{"formula": "CaNi3", "sg": "R-3m", "xc": "SevenNet-0 (machine-learned potential)", "unit cell volume (hexagonal axes, 12 atoms) [Å³]": 203.3, "volume per atom [Å³]": 16.94}
{"formula": "TiTa2Ge2", "sg": "P4/mbm", "xc": "r2SCAN", "unit cell volume (Z = 2) [Å³]": 162.3, "volume per atom [Å³]": 16.23}